hexagonal S1 Se1 Zr4 (P-6m2, #187)
functional: r2SCAN
Drude plasma energy (mean over directions): 2.273 eV
Drude plasma energy (in the basal plane): 2.307 eV
Drude plasma energy (along c): 2.205 eV
resistivity times mean free path, ρλ (mean over directions): 33.97 10⁻¹⁶ Ω m²
resistivity times mean free path, ρλ (in the basal plane): 31.80 10⁻¹⁶ Ω m²
resistivity times mean free path, ρλ (along c): 39.36 10⁻¹⁶ Ω m²